First-principles data

orthorhombic PtLa in Cmcm | DFT (r2SCAN) | isochoric heat capacity (50 K): 31.6 J/(mol K) | isochoric heat capacity (100 K): 44.0 J/(mol K) | isochoric heat capacity (200 K): 48.2 J/(mol K) | isochoric heat capacity (298 K): 49.2 J/(mol K) | isochoric heat capacity (600 K): 49.8 J/(mol K) | isochoric heat capacity (1000 K): 49.8 J/(mol K)
MgZnHfO4 in Imma | DFT (r2SCAN) | vibrational entropy (50 K): 8.4 J/(mol K) | vibrational entropy (100 K): 30.8 J/(mol K) | vibrational entropy (200 K): 84.0 J/(mol K) | vibrational entropy (298 K): 132.3 J/(mol K) | vibrational entropy (600 K): 237.3 J/(mol K) | vibrational entropy (1000 K): 322.7 J/(mol K)
ScRhNiIn in Imm2 | PBEsol+DMFT | electronic heat capacity coefficient γ: 8.612 mJ/(mol K²)
trigonal HgGeS in P3m1 | r2SCAN+rVV10 | vibrational entropy (50 K): 45.3 J/(mol K) | vibrational entropy (100 K): 77.1 J/(mol K) | vibrational entropy (200 K): 118.8 J/(mol K) | vibrational entropy (298 K): 146.1 J/(mol K) | vibrational entropy (600 K): 196.8 J/(mol K) | vibrational entropy (1000 K): 234.9 J/(mol K)
tetragonal PdSi2 in I4/mmm | PBEsol+DMFT | electronic heat capacity coefficient γ: 3.183 mJ/(mol K²)
orthorhombic HfCuTlS3 in Cmcm | DFT (r2SCAN) | isochoric heat capacity (50 K): 54.6 J/(mol K) | isochoric heat capacity (100 K): 93.0 J/(mol K) | isochoric heat capacity (200 K): 128.4 J/(mol K) | isochoric heat capacity (298 K): 139.2 J/(mol K) | isochoric heat capacity (600 K): 147.0 J/(mol K) | isochoric heat capacity (1000 K): 148.8 J/(mol K)
tetragonal In2TaTi in P4/mmm | PBEsol+DMFT | electronic heat capacity coefficient γ: 7.768 mJ/(mol K²)
trigonal Al2Rh3Mn in P-3m1 | DFT (r2SCAN) | energy above hull: 0.0 meV/atom | cohesive energy: 5.43 eV/atom | states at Fermi level: 0.21 per eV per atom | unenhanced Sommerfeld coefficient: 3.00 mJ/(mol K²) | density: 8.58 g/cm³
tetragonal Zn3NbTi2 in P4/mmm | DFT (r2SCAN) | energy above hull: 21 meV/atom | cohesive energy: 3.59 eV/atom | states at Fermi level: 0.48 per eV per atom | unenhanced Sommerfeld coefficient: 6.72 mJ/(mol K²) | density: 6.86 g/cm³
MgNi3 in R-3m | DFT (r2SCAN) | energy above hull: 43 meV/atom | cohesive energy: 4.00 eV/atom | states at Fermi level: 0.76 per eV per atom | unenhanced Sommerfeld coefficient: 7.16 mJ/(mol K²) | density: 6.62 g/cm³
tetragonal AlFe16Ti4Si11 in I4/mmm, double counting: fixed, bands: pbesol, kelvin: 600 | PBEsol+DMFT at 600 K with a fixed double counting | magnetic ions' share of the states at the poorer edge of the gap by DMFT, taken as 0 if there is no gap or a wide band sets it: 0.00 % | electronic heat capacity coefficient by DMFT: 10 mJ/(mol K²)
a-Ge30Te38Se32 | r2SCAN+rVV10 (remark: a learned potential made the glass) | vibrational entropy at 300 K: 5.28 k_B per atom | zero-point energy: 24.0 meV/atom